Simulation summary

EAM (force field) predicts that Ni$_2$CoFe (No. 47) has a unit-cell volume (Z = 1) of 44.46 Å³.

r2SCAN+rVV10 gives SrCsBr$_2$Cl (No. 127) a cell volume V (10 atoms) of 388.3 Å³ and a volume per atom of 38.83 Å³.

r2SCAN+SOC predicts that WNb2Mo3 (Amm2) has a volume of the conventional unit cell of 196.6 Å³ and a number of atoms in the cell of 12.

SevenNet-0 (machine-learned potential) gives L12 Pt$_3$Cr (No. 221) a cell volume V of 60.24 Å³, a number of formula units Z of 1 and a volume per atom of 15.06 Å³.

r2SCAN+rVV10 predicts that ReBr$_2$Cl$_2$ (No. 65) has a cell volume V of 502.0 Å³ and a number of formula units Z of 4.

r²SCAN predicts that STAS (TaAl$_3$Sr$_3$Si$_2$O$_{14}$) has a volume of the conventional unit cell of 293.9 Å³, a number of formula units Z of 1 and a volume per atom of 12.78 Å³.

HSE06 gives AuTiO3 (Cmmm) a unit cell volume (20 atoms) of 234.2 Å³.

PET-OMat-S (machine-learned potential) predicts that Mn$_6$Nb$_4$SiGe (No. 164) has a unit-cell volume of 163.3 Å³, a number of formula units Z of 1 and a volume per atom of 13.61 Å³.